* monoclinic GeSi4 in C2/m: SevenNet-l3i5 (machine-learned potential) volume of the unit cell 420.7 Å³, number of formula units Z 4, volume per atom 21.04 Å³
* orthorhombic ordered Pb2SnSe2Te0.5S0.5 in Amm2: DFT-PBEsol unit-cell volume 679.7 Å³, number of atoms in the cell 24
* hexagonal Al3AuPt2Zr3 in P-62m: DFT-PBEsol conventional cell volume (9 atoms) 159.6 Å³
* HgTiPt6 in P4/mmm: PET-OMat-S (machine-learned potential) unit cell volume 128.4 Å³, number of atoms in the cell 8
* wurtzite GaN: DFT-PBEsol cell volume (4 atoms) 45.49 Å³, volume per atom 11.37 Å³
* cubic PtTiGe in P-43m: DFT (r2SCAN) volume of the unit cell (Z = 4) 219.1 Å³, volume per atom 18.26 Å³
* rhombohedral ZnC2S2O6F6 in R-3: r²SCAN+rVV10 unit cell volume (hexagonal axes, Z = 3) 629.3 Å³
* rhombohedral Zn2CdBa in R3m: DFT-PBEsol volume of the conventional unit cell (hexagonal axes) 310.0 Å³, number of atoms in the cell 12
* rhombohedral GdCaO2 in R-3m: DFT (r2SCAN) unit cell volume (hexagonal axes) 169.1 Å³, number of formula units Z 3
* trigonal Ti2Si2N5 in P-3m1: r²SCAN+rVV10 conventional cell volume 94.59 Å³, number of atoms in the cell 9
* rhombohedral HfCdO3 in R-3: DFT (r2SCAN) unit cell volume (hexagonal axes) 394.1 Å³, number of atoms in the cell 30
* orthorhombic Ni2UB2 in Pmma: DFT (r2SCAN) cell volume V 114.4 Å³, number of formula units Z 2
* rhombohedral TiSnPb2O6 in R3m: DFT-PBEsol unit cell volume (hexagonal axes, Z = 3) 389.3 Å³
* orthorhombic AlZnY in Cmcm: DFT (r2SCAN) unit-cell volume 468.2 Å³, number of formula units Z 8
* Cu2Fe3Sb(PO4)6 in P1: r²SCAN+U unit cell volume 436.3 Å³, number of atoms in the cell 36
* tetragonal Ga4CuPt3Ba2 in P-4m2: DFT (r2SCAN) unit cell volume (Z = 1) 209.0 Å³, volume per atom 20.90 Å³
* β-cristobalite SiO2 in I-42d: DFT (LDA) conventional cell volume (12 atoms) 164.6 Å³
* monoclinic Pd2Gd5 in C2/c: DFT (r2SCAN) unit cell volume 793.5 Å³, number of atoms in the cell 28
* orthorhombic TaAg3S4 in Pnma: r²SCAN+rVV10 volume of the conventional unit cell (32 atoms) 712.0 Å³, volume per atom 22.25 Å³
* orthorhombic ordered Mg0.75Cd0.25S in Pmn21: DFT (r2SCAN) unit-cell volume 373.1 Å³, number of atoms in the cell 16, volume per atom 23.32 Å³
* orthorhombic AlMgLiO3 in Imm2: PET-OMat-S (machine-learned potential) unit cell volume (12 atoms) 103.0 Å³, volume per atom 8.586 Å³
* Chinese purple (CuBaSi2O6) in I41/acd: DFT (r2SCAN) conventional cell volume (160 atoms) 2242 Å³
* SrCaPd in P21/c: DFT (r2SCAN) unit cell volume 381.1 Å³, number of atoms in the cell 12
* trigonal AlLiTe2 in P-3m1: DFT-PBEsol unit cell volume (Z = 1) 94.20 Å³
* monoclinic Zn3BeTe4 in Cm: DFT-PBE volume of the conventional unit cell (32 atoms) 885.9 Å³, volume per atom 27.68 Å³
* rhombohedral ordered Hf0.5Zr0.5 in R-3m: DFT-PBEsol unit cell volume (hexagonal axes) 131.0 Å³, number of atoms in the cell 6, volume per atom 21.83 Å³
* B2 NiAl in Pm-3m: DFT (r2SCAN) volume of the conventional unit cell 23.46 Å³, number of formula units Z 1
* trigonal YSr2H7 in P3m1: rev-vdW-DF2 unit cell volume 128.7 Å³, number of formula units Z 1
* cubic Ta3HfP4 in Pm-3m: PET-OMAD-S (machine-learned potential) unit-cell volume (8 atoms) 129.0 Å³, volume per atom 16.13 Å³
* rhombohedral InBiSe2 in R-3m: DFT-PBEsol volume of the unit cell (hexagonal axes, Z = 3) 328.3 Å³, volume per atom 27.36 Å³
* orthorhombic Cu5CoTi6 in Cmm2: DFT-PBEsol volume of the conventional unit cell 327.5 Å³, number of formula units Z 2
* orthorhombic IrNa2N in Immm: DFT (r2SCAN) volume of the conventional unit cell 141.7 Å³, number of atoms in the cell 8